Crystal  Symmetry  Theory  Remark  Result
tetragonal BaZn<sub>2</sub>GeSi  I4mm, tetragonal  DFT (r2SCAN)  metallic, and in good metals electrons carry most of the heat  κ<sub>e</sub> at 300 K (Wiedemann–Franz, PBEsol) 26 W/(m·K); B/G ratio 1.40; longitudinal wave speed c<sub>L</sub> 4.61 km/s; shear wave velocity 2.79 km/s; Debye sound velocity v<sub>D</sub> 3.08 km/s; Debye temperature (Θ<sub>D</sub>) 333 K; κ<sub>L</sub>,min 0.74 W/(m·K)
YRhSn  P-62m  DFT (r2SCAN)  metallic, and in good metals electrons carry most of the heat  Wiedemann-Franz electronic thermal conductivity κ<sub>el</sub> at 300 K in PBEsol with spin-orbit coupling 11 W/(m·K); B/G ratio 2.63; longitudinal wave speed c<sub>L</sub> 4.61 km/s; shear wave velocity 2.32 km/s; Debye sound velocity v<sub>D</sub> 2.60 km/s; Debye temperature (Θ<sub>D</sub>) 280 K; κ<sub>L</sub>,min 0.68 W/(m·K)
cubic TiPtCu<sub>4</sub>  F-43m, cubic  DFT (r2SCAN)  metallic, and in good metals electrons carry most of the heat  κ<sub>el</sub> at 300 K from the Wiedemann–Franz relation 30 W/(m·K); B/G ratio 2.48; longitudinal wave speed c<sub>L</sub> 5.17 km/s; shear wave velocity 2.65 km/s; Debye sound velocity v<sub>D</sub> 2.97 km/s; Debye temperature (Θ<sub>D</sub>) 379 K; κ<sub>L</sub>,min 1.1 W/(m·K)
Zr6ON2  Pnnm  DFT (r2SCAN)  metallic, and in good metals electrons carry most of the heat  κ<sub>el</sub> at 300 K from the Wiedemann–Franz relation 5.2 W/(m·K); B/G ratio 1.77; longitudinal wave speed c<sub>L</sub> 6.52 km/s; shear wave velocity 3.70 km/s; Debye sound velocity v<sub>D</sub> 4.12 km/s; Debye temperature (Θ<sub>D</sub>) 485 K; κ<sub>L</sub>,min 1.2 W/(m·K)